* Cu2GaAlTe4 [I-4], (100) surface: the study of adsorption in HSE06+D4 (starting from r2SCAN's structures) adsorption energy of CO by HSE06+D4 -1.06 eV